First-principles data

Q: What does HSE06 give for SnCd2Te3 in Pmn2_1, no. 31?
A: The density ρ is 5.103 g/cm^3, the mean nearest-neighbour (NN) spacing is 2.842 angstrom, the unit cell dimension a is 4.503 angstrom, the cell parameter along the b axis is 16.32 angstrom, the c-axis lattice parameter is 6.432 angstrom and the average nearest-neighbor distance at the 4-coordinate Sn site is 3.292 angstrom.

Q: What does r2SCAN+U give for CsRb2CoO4(O2) in Ibam, no. 72?
A: The density ρ is 3.86 g/cm^3 and the ΔE vs. competing phases is 140 meV per atom.

Q: What does r2SCAN+rVV10 give for 75HfO2–18.1Ta2O5–6.9Al2O3 glass (mol%) (remark: a learned potential made the glass)?
A: The density ρ is 8.41 g/cm^3.

Q: What does r²SCAN give for WPtCuZn in F-43m, no. 216?
A: The density ρ is 14.81 g/cm^3, the mean nearest-neighbour (NN) spacing is 2.644 angstrom, the unit cell dimension a is 6.107 angstrom and the average nearest-neighbor distance at the 8-coordinate W site is 2.644 angstrom.

Task: estimate the r²SCAN result for FeIrO4 in Cmmm, no. 65.
Answer: density ρ 8.24 g/cm^3, ΔE vs. competing phases 1 meV per atom, E_coh per atom 5.05 eV/atom and N(EF) 0.15 per eV per atom

Q: What does r²SCAN give for HfGe2N4 in Pnma?
A: The density ρ is 6.89 g/cm^3, the ΔE vs. competing phases is 17 meV per atom and the E_coh per atom is 5.47 eV/atom.

Measurements on VB (Cmcm) find a density of 5.6 g/cm³ (orthorhombic, theoretical density).
Task: estimate the r²SCAN result for CrB-type vanadium monoboride.
Answer: density ρ 5.72 g/cm^3, ΔE vs. competing phases -56 meV per atom, E_coh per atom 6.33 eV/atom and N(EF) 0.28 per eV per atom

Task: estimate the r2SCAN+U+rVV10 result for Cr4OF14 in C2/m.
Answer: density ρ 3.74 g/cm^3 and ΔE vs. competing phases 83 meV per atom

Q: What does r²SCAN give for Al5SiP4 in R3m, no. 160?
A: The density ρ is 2.26 g/cm^3, the ΔE vs. competing phases is 93 meV per atom, the E_coh per atom is 4.12 eV/atom and the N(EF) is 0.14 per eV per atom.

Task: estimate the r2SCAN+rVV10 result for Sr4AcAsSe4 in P2_1/m, no. 11.
Answer: density ρ 5.18 g/cm^3, ΔE vs. competing phases 22 meV per atom and E_coh per atom 4.79 eV/atom

Task: estimate the r²SCAN result for CuAl2PN4 in Pmn2_1, no. 31.
Answer: density ρ 4.24 g/cm^3, ΔE vs. competing phases -46 meV per atom and E_coh per atom 5.20 eV/atom

Task: estimate the r²SCAN result for CaLaPt in P4/mmm, no. 123.
Answer: density ρ 6.22 g/cm^3, ΔE vs. competing phases 8 meV per atom, E_coh per atom 4.78 eV/atom and N(EF) 0.69 per eV per atom

Q: What does r2SCAN+U give for SrCu3Mn4O12 in Im-3, no. 204?
A: The density ρ is 6.02 g/cm^3, the ΔE vs. competing phases is 16 meV per atom and the N(EF) is 0.02 per eV per atom.

Task: estimate the r2SCAN+rVV10 result for SrMgTe2 in R-3m.
Answer: density ρ 4.88 g/cm^3, ΔE vs. competing phases 57 meV per atom and E_coh per atom 3.67 eV/atom

Q: What does r²SCAN give for Hf2Co3Cu4 in Fmmm, no. 69 (remark: elastically unstable)?
A: The density ρ is 11 g/cm^3.

In the lab, SiO2 (phase not stated) shows a cohesive energy of 433 kcal/mol. In the lab, SiO2 (γ-tridymite (orthorhombic)) shows a density of 2.26 g/cm³ (293 K).
Task: estimate the r2SCAN+rVV10 result for silicon dioxide (SiO2) in C2/m, no. 12.
Answer: density ρ 1.84 g/cm^3, ΔE vs. competing phases 42 meV per atom and E_coh per atom 6.52 eV/atom

Task: estimate the a learned potential result for 91.9SiO2–8.1Sc2O3 glass (mol%).
Answer: density ρ 2.329 g/cm^3, atomic density 66.819 atoms/nm³ and average cation coordination 4.157

Task: estimate the r²SCAN result for Ga4Sb2O9 in Pbam, no. 55.
Answer: density ρ 5.77 g/cm^3, ΔE vs. competing phases -2 meV per atom and E_coh per atom 4.66 eV/atom

Task: estimate the r2SCAN+rVV10 result for Ge30Sb16Te48Se6 glass (remark: a learned potential made the glass).
Answer: density ρ 5.58 g/cm^3

Task: estimate the PBEsol result for Lu3TlC in Pm-3m, no. 221.
Answer: density ρ 11.72 g/cm^3, mean nearest-neighbour (NN) spacing 2.554 angstrom, unit cell dimension a 4.718 angstrom and average nearest-neighbor distance at the 2-coordinate Lu site 2.359 angstrom

As measured, CdSiP2 (chalcopyrite, I-42d) has a density of 4 g/cm³.
Q: What does r²SCAN give for cadmium silicon diphosphide (CdSiP2) in Pna2_1, no. 33?
A: The density ρ is 3.94 g/cm^3, the ΔE vs. competing phases is -111 meV per atom and the E_coh per atom is 3.41 eV/atom.

Experiment gives CuMnO2 (C2/m) a density of 5.49 g/cm³ (crednerite, calculated from cell).
Task: estimate the r2SCAN+U+rVV10 result for monoclinic CuMnO2.
Answer: density ρ 5.46 g/cm^3 and ΔE vs. competing phases -27 meV per atom

Task: estimate the r2SCAN+rVV10 result for Al2SiS in I-42d, no. 122.
Answer: density ρ 2.20 g/cm^3, ΔE vs. competing phases 92 meV per atom and E_coh per atom 4.28 eV/atom

Q: What does r²SCAN give for hexagonal perovskite Ba3YbRu2O9?
A: The density ρ is 7.16 g/cm^3.

Task: estimate the r²SCAN result for CaNbO4 in P21/c.
Answer: density ρ 4.34 g/cm^3, ΔE vs. competing phases 77 meV per atom and E_coh per atom 6.15 eV/atom

Task: estimate the r2SCAN+rVV10 result for Zn3TeSe2 in Cc.
Answer: density ρ 5.50 g/cm^3, ΔE vs. competing phases 14 meV per atom and E_coh per atom 2.88 eV/atom

Q: What does r2SCAN+rVV10 give for TiNb3Se6 in P6322?
A: The density ρ is 6.49 g/cm^3, the ΔE vs. competing phases is -21 meV per atom, the E_coh per atom is 5.30 eV/atom and the N(EF) is 0.04 per eV per atom.

Task: estimate the r²SCAN result for NaNi2SbTe2 in P6_3/mmc, no. 194.
Answer: density ρ 6.59 g/cm^3, ΔE vs. competing phases 45 meV per atom, E_coh per atom 3.34 eV/atom and N(EF) 0.39 per eV per atom

Task: estimate the r²SCAN result for Hf6W3Pd2Au in Cmmm.
Answer: density ρ 15.30 g/cm^3, mean nearest-neighbour (NN) spacing 2.849 angstrom, unit cell dimension a 4.715 angstrom, cell parameter along the b axis 14.14 angstrom, c-axis lattice parameter 6.614 angstrom and average distance from Pd to its 8 nearest neighbors 2.914 angstrom

Q: What does r²SCAN give for CaCo2B6 in Immm, no. 71?
A: The density ρ is 4.69 g/cm^3, the ΔE vs. competing phases is 49 meV per atom, the E_coh per atom is 5.76 eV/atom and the N(EF) is 0.20 per eV per atom.

Q: What does r2SCAN+rVV10 give for CsTi18B18O6N6 in P-62m, no. 189?
A: The density ρ is 4.50 g/cm^3, the ΔE vs. competing phases is 24 meV per atom, the E_coh per atom is 6.82 eV/atom and the N(EF) is 0.19 per eV per atom.

Q: What does r²SCAN give for CaAs2 in Pna2_1, no. 33?
A: The density ρ is 3.47 g/cm^3, the ΔE vs. competing phases is 148 meV per atom and the E_coh per atom is 3.34 eV/atom.